Calculated properties

We ran r2SCAN+rVV10 on TbSmNa2Se4 (P2/m, No. 10) and found that its conduction-band density-of-states effective mass is 1.0 m₀, its 300 K effective density of conduction-band states NC is 2.5e+19 cm⁻³, its E_CB2 − E_CB1 is 0.02 eV, its effective mass of a hole (m*h) is 0.86 m₀, its effective hole mass for density of states calculations is 1.6 m₀ and its effective density of states in the valence band at 300 K is 5.3e+19 cm⁻³. When W2AlTlO8 (P-3m1, No. 164) is calculated with DFT (r2SCAN), the conduction-band density-of-states effective mass is 14 m₀, the 300 K effective density of conduction-band states NC is 1.3e+21 cm⁻³, the E_CB2 − E_CB1 is 0.00 eV, the effective mass of a hole (m*h) is 3.2 m₀, the effective hole mass for density of states calculations is 9.3 m₀ and the effective density of states in the valence band at 300 K is 7.1e+20 cm⁻³.